First-principles data

Compound, Symmetry, Case, Method, Enthalpy of solution of the dopant [eV], Dopant solution energy at the solubility limit [eV], Solute misfit volume ΔV [Å3], Dopant–vacancy binding energy [eV]
Ta11CrGe24, C222, dilute Cr dopant, r2SCAN, 0.64, 0.66, -2.2, 0.25